{"formula": "BaBAsO5", "sg": "P3121", "xc": "r2SCAN+rVV10", "volume of the conventional unit cell [Å³]": 325.9, "number of formula units Z": 3}
{"formula": "KLiThS3", "sg": "Cmcm, #63", "xc": "r2SCAN+rVV10", "volume of the conventional unit cell (Z = 4) [Å³]": 604.8, "volume per atom [Å³]": 25.20}